CuFe<sub>5</sub>P<sub>6</sub>O<sub>24</sub> (space group #146) by r²SCAN+U → fully spin-polarised energy range at the top of the valence band 0.02 eV, energy of the other spin channel's band edge above the conduction band minimum 0.90 eV